First-principles data

compound; space group; functional; result
SrHfTe3; C2/m; r2SCAN+rVV10; "elastic constant C11 61.5 GPa; elastic constant C12 18.0 GPa; elastic constant C13 12.4 GPa; elastic constant C22 75.0 GPa; elastic constant C23 15.3 GPa; elastic constant C33 33.6 GPa"
Ru2Sb3P; Pm; DFT (r2SCAN); elastic constant C46 -0.3 GPa
HfNbZn2; P4/mmm; DFT (r2SCAN); "elastic constant C11 204 GPa; elastic constant C12 103 GPa; elastic constant C13 104 GPa; elastic constant C33 183 GPa; elastic constant C44 109 GPa; elastic constant C66 33.9 GPa"
MgNiZn; Imma; DFT (r2SCAN); "elastic constant C44 66.3 GPa; elastic constant C55 58.0 GPa; elastic constant C66 41.6 GPa"
C7H4AgBrO3; P21/c; r2SCAN+rVV10; "elastic constant C44 6.7 GPa; elastic constant C55 5.1 GPa; elastic constant C66 13.6 GPa; elastic constant C15 -0.9 GPa; elastic constant C25 -2.6 GPa; elastic constant C35 -8.5 GPa"
Ni5PdB2; Immm; DFT (r2SCAN); "elastic constant C44 82.4 GPa; elastic constant C55 115 GPa; elastic constant C66 90.6 GPa"
Bi3TaO7; P-1; DFT (r2SCAN); "elastic constant C24 5.7 GPa; elastic constant C25 -7.5 GPa; elastic constant C26 -10.2 GPa; elastic constant C34 31.4 GPa; elastic constant C35 5.4 GPa; elastic constant C36 -11.9 GPa"
La4IrSe2S; P2/m; r2SCAN+rVV10; "elastic constant C11 99.8 GPa; elastic constant C12 49.1 GPa; elastic constant C13 49.2 GPa; elastic constant C22 130 GPa; elastic constant C23 58.7 GPa; elastic constant C33 109 GPa"
HfTi2Al; Cmcm; DFT (r2SCAN); "elastic constant C44 67.5 GPa; elastic constant C55 70.8 GPa; elastic constant C66 60.0 GPa"
Y2Cu; Pnma; DFT (r2SCAN); "elastic constant C11 75.8 GPa; elastic constant C12 35.4 GPa; elastic constant C13 51.0 GPa; elastic constant C22 94.4 GPa; elastic constant C23 37.6 GPa; elastic constant C33 91.7 GPa"
Na3VO4·3H2O; R3; DFT (r2SCAN); elastic constant C15 7.9 GPa
C26H24Cd2N6O14; P-1; r2SCAN+rVV10; "elastic constant C11 31.6 GPa; elastic constant C12 10.8 GPa; elastic constant C13 13.3 GPa; elastic constant C22 35.1 GPa; elastic constant C23 7.8 GPa; elastic constant C33 13.9 GPa"
Fe4Al3Si; P4/mmm; DFT (r2SCAN); "elastic constant C11 333 GPa; elastic constant C12 74.4 GPa; elastic constant C13 116 GPa; elastic constant C33 228 GPa; elastic constant C44 128 GPa; elastic constant C66 106 GPa"
Bi2GeO5; Cm; DFT (r2SCAN); elastic constant C46 1.4 GPa
BiGa2Al(BO3)4; C2; DFT (r2SCAN); "elastic constant C11 258 GPa; elastic constant C12 179 GPa; elastic constant C13 144 GPa; elastic constant C22 379 GPa; elastic constant C23 139 GPa; elastic constant C33 282 GPa"
PbB5O7F3; Cmc21; DFT (r2SCAN); "elastic constant C44 9.5 GPa; elastic constant C55 89.7 GPa; elastic constant C66 8.3 GPa"
Ca2(SO4)(OH)2; C2/c; DFT (r2SCAN); "elastic constant C44 25.8 GPa; elastic constant C55 21.3 GPa; elastic constant C66 34.4 GPa; elastic constant C15 4.3 GPa; elastic constant C25 -7.2 GPa; elastic constant C35 8.5 GPa"
ErNiSn; Pnma; DFT (r2SCAN); "elastic constant C44 49.9 GPa; elastic constant C55 53.9 GPa; elastic constant C66 52.2 GPa"
CsUTiTe5; Pmma; r2SCAN+rVV10; "elastic constant C44 12.4 GPa; elastic constant C55 23.2 GPa; elastic constant C66 9.0 GPa"
SbAsSe3; P21/m; r2SCAN+rVV10; elastic constant C46 -5.4 GPa
Ca3Pt3Ga8; C2/m; DFT (r2SCAN); "elastic constant C44 49.2 GPa; elastic constant C55 33.8 GPa; elastic constant C66 32.5 GPa; elastic constant C15 -5.2 GPa; elastic constant C25 -22.2 GPa; elastic constant C35 9.7 GPa"
BiCu3Ni4O12; Im-3; r2SCAN+U; "elastic constant C11 329 GPa; elastic constant C12 138 GPa; elastic constant C44 88.0 GPa"
YZn2Al; Cmcm; DFT (r2SCAN); "elastic constant C44 35.7 GPa; elastic constant C55 50.1 GPa; elastic constant C66 54.0 GPa"
VNiPt; Imm2; DFT (r2SCAN); "elastic constant C11 430 GPa; elastic constant C12 215 GPa; elastic constant C13 119 GPa; elastic constant C22 317 GPa; elastic constant C23 227 GPa; elastic constant C33 420 GPa"